La12Mn5C15 (No. 189) / r2SCAN / number of electrons in occupied 2p states per C atom 3.1 / mean energy of the filled carbon 2p states measured from the Fermi level -3.27 eV